Calculated properties

Crystal, Space group, System, Functional, Remark, Result
P-3m1 SnS2(0001) on Fm-3m Mg2Si(110), -, -, r2SCAN+rVV10, -, W_sep 0.89 J/m²; closest atomic contact across the interface 2.17 Å; interface dipole potential 1.46 eV
monoclinic Zr₂MoS₆, "C2/m, No. 12", -, hybrid DFT (HSE06), -, calculated energy band gap 0.0 eV
tetragonal MgScZr₂N, "P4/mmm, No. 123", -, PET-MAD-S 1.6 (machine-learned potential), without LO-TO splitting, highest-frequency Γ mode without LO–TO splitting 533 cm⁻¹
orthorhombic MnAl₂, "Immm, No. 71", without spin polarization, DFT (r2SCAN), -, ρ 4.67 g/cc; cohesion energy 3.55 eV/atom; D(E_F) 1.068 per eV per atom